PuCoBC (P4/nmm, no. 129); r2SCAN; Drude plasma energy ħΩ_p: 2.35 eV; square root of the mean-square Fermi velocity: 1.82 ×10⁵ m/s; ρλ: 22.9 ×10⁻¹⁶ Ω m²; min. plasma freq.: 1.68 eV; largest principal value of ω_p: 2.62 eV; ρλ along the most favorable axis: 19.7 ×10⁻¹⁶ Ω m²